Calculated properties

According to PBEsol+DMFT, Ru2Mo3Cr (R-3m, No. 166) ((11-20) in-plane biaxial strain of +1.2%) has a coefficient of the T-linear term in the electronic heat capacity of 8.982 mJ/(mol K²). At the PBEsol+DMFT level, Ti8Si2C3N (Cm, No. 8) shows a coefficient of the T-linear term in the electronic heat capacity of 18.02 mJ/(mol K²). According to r2SCAN, VMo2Pd8 (C2/m) has an energy above the ground-state hull of 34 meV per atom, an atomization energy per atom of 4.55 eV atom⁻¹, a total DOS at the Fermi energy of 0.79 per eV per atom, a bare electronic specific heat coefficient γ of 20.6 mJ/(mol K²) and a ρ_calc of 11.14 g/cm^3. According to r2SCAN, BaMgAg2In (I-4m2) has an energy above the ground-state hull of 77 meV per atom, an atomization energy per atom of 2.67 eV atom⁻¹, a total DOS at the Fermi energy of 0.54 per eV per atom, a bare electronic specific heat coefficient γ of 6.40 mJ/(mol K²) and a ρ_calc of 6.14 g/cm^3.